Computed values

crystal & space group & functional & remark & magnetic moment [μB/formula unit] \\
\hline
Cs3Ti4F16 & C2/m & r2SCAN meta-GGA & the magnetic order is undecided & 3.00 \\
hexagonal rhenium boride (ReB$_4$) & P6$_3$/mmc & r2SCAN meta-GGA & - & 0.00 \\